Calculated properties

r2SCAN meta-GGA run on BaClO3V (Pnma) finished: shear modulus = 27.4 GPa, E = 70.9 GPa, Poisson's ratio = 0.29, crystal density = 4.41 g/cm3, bulk modulus (K) = 55.2 GPa, universal anisotropy index (5G_V/GR + KV/KR − 6) = 1.0